r²SCAN predicts that hexagonal Mn5Ge3 (P6_3/mcm) has a strain at the best match to Si(111) that keeps its symmetry of 7.1 %, a smallest cell that fits Si(111) within 2% of 231 Å², a strain at the best simple match to Si(111) that keeps its symmetry of 7.1 % and a strain at the best simple match to Si(111) of 7.1 %.